When SiH₃(NH₂) (100 °C) is calculated with our DFT code (PBE-D3), the transition state energy ETS on the oxide surface is 0.37 eV, the reaction energy E_rxn on the oxide substrate is -0.59 eV and the base-10 logarithm of the coverage fraction on the slower surface is -6.80.
We ran B3LYP-D3(BJ) on SiMe3(N(CC(C)(F)F)C(C)C(F)(F)F), 300 °C and found that its transition state energy ETS on the oxide surface is 0.67 eV and its reaction energy E_rxn on the oxide substrate is -0.93 eV.
When SnMe3(NEt2), 250 °C is calculated with B3LYP-D3(BJ), the transition state energy ETS on the oxide surface is -0.59 eV and the reaction energy E_rxn on the oxide substrate is -0.78 eV.
We ran PySCF (B3LYP, small basis) on methyl dimethylthioborinate at a temperature of 200 °C and found that its transition state energy ETS on the oxide surface is 0.59 eV, its reaction energy E_rxn on the oxide substrate is -0.46 eV, its log₁₀ of the oxide selectivity S_oxide is 0.96 and its log10 of the exposure required to coat the hole, in Pa·s is 9.10.
We ran PySCF (B3LYP, small basis) on dichloro(methoxy)borane at 100 °C and found that its transition state energy ETS on the oxide surface is 0.49 eV, its reaction energy E_rxn on the oxide substrate is -0.44 eV and its log₁₀ of the oxide selectivity S_oxide is -4.50.